Computed values

Formula, Space group, Functional, Remark, Result
Cu₄InSb, "F4̄3m, No. 216", r2SCAN, -, lattice constant a 7.155 Å
CaCu₂Al₅, "Immm, No. 71", r2SCAN, -, formation energy -0.3 eV/atom
KYS₂, "R3m, No. 160", PBEsol, -, lowest optical phonon at the zone centre (negative if imaginary) 95.43 cm⁻¹; mean electronic relative permittivity 4.972; mean lattice thermal conductivity at 300 K 4.534 W/(m K); lattice thermal conductivity across the c axis at 300 K 5.691 W/(m K); lattice thermal conductivity along the c axis at 300 K 2.219 W/(m K); mean lattice thermal conductivity at 300 K with a single isotope of each element 4.566 W/(m K)
cubic ZrO₂(111) (distorted by relaxation) grown on cubic TaN(100), -, r2SCAN+rVV10, it rests on a soft mode; an idealized interface; this method failed its lab check, inverse interface capacitance with relaxed ions 0.0 m²/F; added equivalent oxide thickness with relaxed ions 0.0 Å